Calculated properties

Crystal  Space group  Functional  Direct absorption onset at α = 1 μm⁻¹ [eV]  Calculated absorption onset relative to the band gap [eV]  Direct absorption onset at α = 10 μm⁻¹ [eV]  Absorption coefficient at 589 nm from direct transitions [per μm]  Theoretical maximum power conversion efficiency of a 0.5 μm thick solar cell from direct absorption [%]
Na2CdMnCl6  No. 146  r²SCAN+U shifted to the HSE06 gap  4.87  0.64  5.19  0.00  0.0